Computed values

SevenNet-l3i5 (machine-learned potential) gives Ba2 O6 Pb1 Sn1 (P4/mmm, tetragonal) a cell volume V (Z = 1) of 156.4 Å³.
Stillinger-Weber (force field) predicts that Hg1 S4 Se2 Zn5 (Cm, monoclinic) has a volume of the conventional unit cell of 522.4 Å³, a number of atoms in the cell of 24 and a volume per atom of 21.77 Å³.
PET-OMat-S (machine-learned potential) predicts that Nb2 Ru1 Ti3 (P63/mmc, hexagonal) has a volume of the conventional unit cell of 201.5 Å³, a number of atoms in the cell of 12 and a volume per atom of 16.79 Å³.
r2SCAN+U predicts that Fe1 Li6 O24 P6 V3 (P1, triclinic) has a conventional cell volume (40 atoms) of 445.6 Å³.
r²SCAN gives diamond-cubic Ge (Fd-3m, cubic) a volume of the conventional unit cell of 182.8 Å³ and a number of atoms in the cell of 8.
r²SCAN gives Ba7 Gd1 K1 O32 Sr7 (P1, triclinic) a unit cell volume (48 atoms) of 745.4 Å³ and a volume per atom of 15.53 Å³.
r²SCAN gives Al1 Ga1 Se6 Zn3 (R3m, rhombohedral) a volume of the unit cell (hexagonal axes) of 752.7 Å³ and a number of formula units Z of 3.
PET-MAD-S 1.6 (machine-learned potential) gives F1 Li4 N1 (R-3m, rhombohedral) a unit cell volume (hexagonal axes) of 177.8 Å³ and a number of atoms in the cell of 18.
r²SCAN predicts that stannite Cu2CdSiTe4 has a volume of the unit cell (Z = 2) of 448.0 Å³.
PBE0 gives Cd2Zn2SeTe3 (P-4m2) a unit-cell volume of 242.7 Å³ and a number of formula units Z of 1.
r²SCAN predicts that Co1 Ru1 Y1 (Imma, orthorhombic) has a unit cell volume of 201.1 Å³ and a number of formula units Z of 4.
SCAN predicts that 1T-PtS2 has a unit cell volume (Z = 1) of 59.85 Å³.
r2SCAN+rVV10 gives sulvanite-type Cu3TaTe4 a volume of the conventional unit cell (8 atoms) of 205.7 Å³ and a volume per atom of 25.71 Å³.
DFT-LDA gives Ca1 In3 Pd4 (Im-3m, cubic) a volume of the conventional unit cell of 277.6 Å³ and a number of formula units Z of 2.
PET-MAD-S 1.6 (machine-learned potential) gives AuPd4 (I4/mmm) a unit cell volume of 156.3 Å³, a number of formula units Z of 2 and a volume per atom of 15.63 Å³.
HSE06+D3 gives As4 Cd1 Ga4 S1 (R3m, rhombohedral) a unit-cell volume (hexagonal axes, 30 atoms) of 674.7 Å³.
rev-vdW-DF2 gives BeSiS3 (C2221) a cell volume of 358.8 Å³, a number of atoms in the cell of 20 and a volume per atom of 17.94 Å³.
r²SCAN predicts that S4 Se2 Te1 Zn7 (Cm, monoclinic) has a unit cell volume of 604.9 Å³ and a number of atoms in the cell of 28.
r2SCAN+rVV10 gives gamma′-Ni3Al a conventional cell volume (Z = 1) of 43.50 Å³.
r2SCAN+rVV10 predicts that Ni1 Pt4 Te8 (P3m1, trigonal) has a unit cell volume (13 atoms) of 306.2 Å³.
r2SCAN+U predicts that O6 Sr2 U1 Y1 (P21/c, monoclinic) has a cell volume of 307.2 Å³ and a number of atoms in the cell of 20.
PET-MAD-S 1.6 (machine-learned potential) predicts that Ca1 Pb2 S1 Sn1 Te3 (Pm, monoclinic) has a unit cell volume of 258.5 Å³ and a number of atoms in the cell of 8.
r2SCAN+U+rVV10 gives Ag1 F2 Mn1 O4 Sb1 (P21/c, monoclinic) a volume of the unit cell (Z = 4) of 434.2 Å³.
SevenNet-0 (machine-learned potential) gives P1 W1 (I41md, tetragonal) a unit-cell volume (8 atoms) of 117.2 Å³.
GGA-PBEsol gives Pb2GeCdTe4 (Cmmm) a conventional cell volume (Z = 2) of 481.9 Å³ and a volume per atom of 30.12 Å³.
PET-OMat-S (machine-learned potential) predicts that Al2 Ga2 N1 P3 (I-42m, tetragonal) has a volume of the unit cell (32 atoms) of 573.6 Å³.
r2SCAN+rVV10 predicts that Cs2GeCl6 (Fm-3m) has a unit-cell volume of 1045 Å³ and a number of atoms in the cell of 36.
GGA-PBEsol predicts that K1 Se2 Y1 (R3m, rhombohedral) has a unit cell volume (hexagonal axes, Z = 3) of 339.2 Å³ and a volume per atom of 28.26 Å³.
PET-OMAD-S (machine-learned potential) predicts that TaVN2 (P4/mmm) has a unit cell volume (Z = 1) of 38.21 Å³.
GGA-PBE predicts that Ba1 O6 Pb1 Ti2 (Amm2, orthorhombic) has a cell volume V (20 atoms) of 262.3 Å³.
DFT-LDA gives Al4 S2 Se1 Te1 (P3m1, trigonal) a unit cell volume of 189.2 Å³, a number of formula units Z of 1 and a volume per atom of 23.66 Å³.
HSE predicts that Ru1 Te2 Zr6 (P-62m, hexagonal) has a volume of the conventional unit cell (9 atoms) of 192.4 Å³ and a volume per atom of 21.38 Å³.